Crystal & Symmetry & Theory & Remark & Result \\
\hline
Hg$_4$AsI & P4/nbm, tetragonal & r²SCAN+rVV10 & - & total magnetic moment 0.00 μB per formula unit \\
MnPd4Ag & P4/mmm & r2SCAN & - & magnetic moment 0.00 μB per formula unit \\
ThMn2Al3 & P6/mmm & r2SCAN & - & total magnetic moment per formula unit 6.70 μB \\
RaBa2WO6 & I4/m & r2SCAN & - & magnetic moment per formula unit 0.00 μB \\
V$_{11}$MgLi$_9$Na$_2$SiO$_{36}$ & P1, triclinic & r2SCAN & - & net magnetic moment 0.00 μB per formula unit \\
Ba12Sr6Ca & R-3 & r2SCAN & - & magnetic moment 0.48 μB/formula unit \\
AgCdZn2 & Pmn21 & r2SCAN & - & magnetic moment per formula unit 0.00 μB \\
Ag2Mo3O10 & Fmm2 & r2SCAN & - & net magnetic moment 0.00 μB/formula unit \\
CuLaSi & P6$_3$/mmc, hexagonal & r2SCAN & - & net magnetic moment 0.00 μB/formula unit \\
IrCoHf$_2$Zr$_2$Si$_4$ & C222, orthorhombic & BEEF-vdW & another spin order may be lower & net magnetic moment 1.32 μB per formula unit \\
trirutile Cr$_2$TeO$_6$ & - & r²SCAN+U & - & total spin moment 0.00 μB/formula unit \\
Mg$_2$Si & I4/mcm, tetragonal & PBE & - & total magnetic moment 0.00 μB per formula unit \\
FeOI & P2/c, monoclinic & vdW-DF-C09 & - & magnetic moment 0.00 μB/formula unit \\
NiMn$_3$ThP$_{12}$ & R$\bar{3}$, rhombohedral & r2SCAN & the magnetic order is undecided & net moment 1.00 μB/formula unit \\
Lu$_4$C$_3$ & I$\bar{4}$3d, cubic & r2SCAN & - & total spin moment 0.00 μB per formula unit \\
MoZrTi$_2$Se$_8$ & C2/m, monoclinic & rVV10 & another spin order may be lower & magnetic moment 1.66 μB/formula unit \\
Pt$_2$Co$_9$Fe & P3m1, trigonal & HSE03 & doubtful: the cell isn't fully relaxed; another spin order may be lower & total magnetic moment per formula unit 21.89 Bohr magnetons \\
GaPtSr$_2$Ge$_2$ & Fmmm, orthorhombic & r²SCAN+rVV10 & - & total moment μ$_{tot}$ 0.00 μB per formula unit \\
Ag$_3$P$_3$H$_4$ & C2/c, monoclinic & r2SCAN & - & magnetic moment 0.00 μB/formula unit \\
LaAg8Al4 & I4/mmm & r2SCAN & - & net moment per formula unit 0.00 μB \\
GaSr$_3$N$_3$ & P6$_3$/m, hexagonal & r2SCAN & - & magnetic moment 0.00 μB/formula unit \\
NaLiBa2F6 & P4/mbm & r2SCAN & - & magnetic moment 0.00 μB/formula unit \\
Nb$_5$Ge$_3$ & I4/mcm, tetragonal & r2SCAN & - & total moment μ$_{tot}$ 0.00 μB per formula unit \\
Lu$_2$O$_2$Se & P6$_3$/mmc, hexagonal & r²SCAN+rVV10 & - & total magnetic moment 0.00 μB per formula unit \\